Calculated properties

Calculations on Cu2HgSnTe2S2 (C2) with r²SCAN + spin-orbit coupling (remark: The undoped crystal's own electrons and holes change the coefficient by 10 μV/K or more up to 10¹⁹ per cm³ at 300 K, up to 10²⁰ at 600 K and up to 10²⁰ at 900 K, and the second set's often at heavier doping and lower temperature too. Those values, of which some even have their sign reversed, hang on the gap, and on giving electrons and holes the same relaxation time. r2SCAN usually makes a gap too narrow. HSE06 gives these bands a gap of 0.51 eV) yield a Seebeck coefficient at zero doping and 300 K with 1/τ(E) ∝ DOS(E) of -87 uV/K, a Seebeck coefficient at zero doping and 600 K with 1/τ(E) ∝ DOS(E) of -48 uV/K and a Seebeck coefficient at zero doping and 900 K with 1/τ(E) ∝ DOS(E) of -45 uV/K.

Calculations on tungsten ditelluride (P-6m2, No. 187) with r²SCAN + spin-orbit coupling (remark: The undoped crystal's own electrons and holes change the coefficient by 10 μV/K or more up to 10¹⁹ per cm³ at 900 K, and the second set's often at heavier doping and lower temperature too. Those values hang on the gap, and on giving electrons and holes the same relaxation time. r2SCAN usually makes a gap too narrow. HSE06 gives these bands a gap of 0.97 eV) yield a Seebeck coefficient at zero doping and 600 K with 1/τ(E) ∝ DOS(E) of 384 uV/K and a Seebeck coefficient at zero doping and 900 K with 1/τ(E) ∝ DOS(E) of 226 uV/K.

Calculations on InAlSb2 (P-4m2, No. 115) with r²SCAN + spin-orbit coupling (remark: The undoped crystal's own electrons and holes change the coefficient by 10 μV/K or more up to 10¹⁸ per cm³ at 900 K, and the second set's often at heavier doping and lower temperature too. Those values hang on the gap, and on giving electrons and holes the same relaxation time. r2SCAN usually makes a gap too narrow. HSE06 gives these bands a gap of 1.02 eV) yield a Seebeck coefficient at zero doping and 600 K with 1/τ(E) ∝ DOS(E) of -269 uV/K and a Seebeck coefficient at zero doping and 900 K with 1/τ(E) ∝ DOS(E) of -202 uV/K.

With HSE06 + spin-orbit coupling, we obtain for MgHg2CdTe4 (I-42m, No. 121) a Seebeck coefficient at zero doping and 600 K with 1/τ(E) ∝ DOS(E) of -708 uV/K and a Seebeck coefficient at zero doping and 900 K with 1/τ(E) ∝ DOS(E) of -468 uV/K.

Calculations on CaBe2As2 (P-3m1) with HSE06 + spin-orbit coupling yield a Seebeck coefficient at zero doping and 600 K with 1/τ(E) ∝ DOS(E) of 860 uV/K and a Seebeck coefficient at zero doping and 900 K with 1/τ(E) ∝ DOS(E) of 546 uV/K.

Calculations on Ca5P8 (C2/m, No. 12) with r²SCAN + spin-orbit coupling yield a Seebeck coefficient at zero doping and 900 K with 1/τ(E) ∝ DOS(E) of -396 uV/K.

With r²SCAN + spin-orbit coupling, we obtain for TbPdAs (Pnma, No. 62) (remark: The undoped crystal's own electrons and holes change the coefficient by 10 μV/K or more up to 10¹⁹ per cm³ at 300 K, up to 10²⁰ at 600 K and up to 10²⁰ at 900 K, and the second set's often at heavier doping and lower temperature too. Those values, of which some even have their sign reversed, hang on the overlap, and on giving electrons and holes the same relaxation time. r2SCAN can close a real gap. In the DFT code and without spin-orbit coupling, HSE06 gives these bands no gap) a Seebeck coefficient at zero doping and 300 K with 1/τ(E) ∝ DOS(E) of 19 uV/K, a Seebeck coefficient at zero doping and 600 K with 1/τ(E) ∝ DOS(E) of 32 uV/K and a Seebeck coefficient at zero doping and 900 K with 1/τ(E) ∝ DOS(E) of 39 uV/K.

With HSE06 + spin-orbit coupling, we obtain for BaBi2Se4 (Cmcm, No. 63) a Seebeck coefficient at zero doping and 300 K with 1/τ(E) ∝ DOS(E) of -613 uV/K, a Seebeck coefficient at zero doping and 600 K with 1/τ(E) ∝ DOS(E) of -318 uV/K and a Seebeck coefficient at zero doping and 900 K with 1/τ(E) ∝ DOS(E) of -209 uV/K.